DFT results

Calculations on a magnesium-on-lutetium substitution in M-type TaLuO₄ (C2/c) with r2SCAN with HSE06 band edges yield a number of singly occupied orbitals in the +2 charge state of 1, a number of singly occupied orbitals in the +1 charge state of 0.00, a number of singly occupied orbitals in the 0 charge state of 1 and a number of singly occupied orbitals in the -1 charge state of 0.00.

Calculations on a chlorine-on-oxygen substitution in Te₂SO₇ (Pmn2₁) (on the 4b lattice site at 0.24, 0.91, 0.87) with r2SCAN+rVV10 with HSE06 band edges yield a number of singly occupied orbitals in the +1 charge state of 0.00, a number of singly occupied orbitals in the 0 charge state of 1 and a number of singly occupied orbitals in the -1 charge state of 0.00.

With r2SCAN with HSE06 band edges, we obtain for an iron-on-zinc substitution in Zn₂Si₂SbAs₃ (C2) a number of singly occupied orbitals in the +1 charge state of 5, a number of singly occupied orbitals in the 0 charge state of 4 and a number of singly occupied orbitals in the -1 charge state of 3.

Calculations on an oxygen vacancy in TiCaSiO₅ (C2/c) (4e (0, 0.07, 0.25)) with r2SCAN with HSE06 band edges (remark: further charges may be stable) yield a number of singly occupied orbitals in the +2 charge state of 0.00 and a number of singly occupied orbitals in the +1 charge state of 1.